First-principles data

[GGA-PBEsol] AgZrSiAs [P4/nmm]: volume of the conventional unit cell (Z = 2) = 138.6 Å³
[GGA-PBEsol] Ru2Si [Fm-3m]: volume of the conventional unit cell (Z = 4) = 172.8 Å³
[r²SCAN+rVV10] BiP2O6F [P21/c]: volume of the conventional unit cell = 545.2 Å³, number of formula units Z = 4
[r²SCAN] AgSnCu2 [P-6m2]: volume of the conventional unit cell (Z = 1) = 71.24 Å³, volume per atom = 17.81 Å³
[GGA-PBEsol] Al6RhRuNb4 [P-3m1]: volume of the conventional unit cell = 182.7 Å³, number of formula units Z = 1, volume per atom = 15.22 Å³
[mBEEF] GaAl2Sb3 [I-4m2]: volume of the conventional unit cell (12 atoms) = 352.3 Å³
[r²SCAN] Ca2SeTe [P-6m2]: volume of the conventional unit cell = 118.7 Å³, number of atoms in the cell = 4
[GGA-PBEsol] hcp Ti: volume of the conventional unit cell (2 atoms) = 33.45 Å³
[r²SCAN+rVV10] CrAlPtSe4 [P2/m]: volume of the conventional unit cell = 1221 Å³, number of formula units Z = 8
[MACE-MPA-0 (machine-learned potential)] GaCuTa4 [I422]: volume of the conventional unit cell (12 atoms) = 198.1 Å³
[PBE+D3(BJ)] BiCuSe2 [P3m1]: volume of the conventional unit cell (Z = 1) = 105.4 Å³
[GGA-PBE] YNaSe2 [R-3m]: volume of the conventional unit cell (hexagonal axes, Z = 3) = 312.4 Å³
[GGA-PBEsol] Zr3Mg [Pm-3m]: volume of the conventional unit cell = 86.14 Å³, number of formula units Z = 1
[GGA-PBE] ZnCu2MgO4 [P3m1]: volume of the conventional unit cell = 96.50 Å³, number of atoms in the cell = 8
[PET-OMat-S (machine-learned potential)] GaAl5N4AsP [P3]: volume of the conventional unit cell = 168.5 Å³, number of atoms in the cell = 12
[r²SCAN+rVV10] Bi4Pd2Cs [P4/mmm]: volume of the conventional unit cell = 223.4 Å³, number of formula units Z = 1